First-principles data

BiAlNi2Zr2 (No. 122)
functional: r2SCAN
electrons per atom (filled shells, Zr 4d): 3.1
band centre from the valence band top (filled shells, Zr 4d): -1.80 eV
electrons per atom (filled shells, Ni 3d): 8.8
band centre from the valence band top (filled shells, Ni 3d): -1.89 eV
electrons per atom (filled shells, Al 3p): 2.5
band centre from the valence band top (filled shells, Al 3p): -1.68 eV

Ni$_5$Cr(PO$_4$)$_6$ (No. 146)
functional: r²SCAN+U
field gradient Vzz (Cr): -6.43 ×10²¹ V/m²
field gradient's asymmetry (Cr): 0.00
quadrupole coupling size (Cr): 23.3 MHz
highest NQR line (Cr): 11.7 MHz

InAl2GaSb4 (I-4)
functional: PBEsol
remark: doubtful
static dielectric constant: 16.3

ScPd2Ag (P4/mmm), on the lattice of ScPd2Cu
functional: HSE06
lowest optical phonon at the zone centre (negative if imaginary): 146.1 cm⁻¹

Sr$_2$Bi$_2$O$_2$Te$_3$ (No. 12), mobile electrons
functional: HSE06 with spin–orbit coupling
Seebeck coefficient at 600 K (doping 1e+18 per cm³): -670 μV/K
Seebeck coefficient at 600 K (doping 1e+19 per cm³): -474 μV/K
Seebeck coefficient at 600 K (doping 1e+20 per cm³): -284 μV/K
Seebeck coefficient at 600 K (doping 1e+21 per cm³): -116 μV/K

Mg$_2$Ni$_3$Al intermetallic (No. 166)
functional: r2SCAN
mean Bader charge (Mg): 1.58 e
mean Bader charge (Ni): -1.52 e
mean Bader charge (Al): 1.42 e

Cu$_2$MgSiSeS$_3$ (No. 8), mobile electrons
functional: HSE06 with spin–orbit coupling
highest power factor over relaxation time (with a coefficient of at least 100 microvolt per K, 300 K): 2.0 ×10¹⁰ W/(m K² s)
highest power factor over relaxation time (with a coefficient of at least 100 microvolt per K, 600 K): 27 ×10¹⁰ W/(m K² s)

Mg2SCl2 (R-3m)
functional: LDA
electron effective mass: 0.50 m_e